With r²SCAN+rVV10, we obtain for Ba2Sb2Te3(01-15) surface (space group R-3m) a work function of 4.04 eV.

Calculations on TiV2Al3 (space group Cmmm) with r2SCAN yield a formation energy of -0.37 eV/atom.

With r2SCAN, we obtain for cotunnite SrF2 a bulk over shear modulus of 2.50, a longitudinal sound speed of 4.89 km/s, a transverse sound speed of 2.50 km/s, a mean sound speed of 2.80 km/s, a Debye temperature of 340 K and a minimum lattice thermal conductivity of 0.92 W/(m K). When SrF2 (Fm-3m) is measured, the transverse speed of sound is 2.845 km/s (300 K, Hill average of single-crystal elastic constants). When SrF2 (cubic, Fm-3m) is measured, the Debye temperature is 378 K (single crystal). When SrF2 (fluorite, Fm-3m) is measured, the longitudinal speed of sound is 5.249 km/s (298 K, Hill average of single-crystal constants, ultrasonic pulse).

With r²SCAN with HSE06 band edges, we obtain for Li on Sr's site in Sr5Ga6O14 (space group P21/c) (site 4e at 0.16 0.09 0.47) (remark: further charges may be stable) a zero phonon line (electron capture at charge 0) of 3.41 eV, a relaxation energy (electron capture at charge 0) of 1.27 eV, a mean phonon energy (electron capture at charge 0) of 50 meV, a lower bound on the Huang Rhys factor (electron capture at charge 0) of 25.4, a classical barrier to nonradiative capture (electron capture at charge 0) of 0.90 eV and an emission peak if radiative (electron capture at charge 0) of 2.14 eV.